Simulation summary

| Crystal | Space group | Method | Result |
|---|---|---|---|
| orthorhombic KCaF3 | #62 | r2SCAN | hole effective mass along b 16 m_0; hole effective mass along c 17 m_0; a-axis hole effective mass 17 m_0 |
| Co1 Mn5 O24 P6 | #1 | r²SCAN+U | formation energy from the elements -2.2 eV per atom |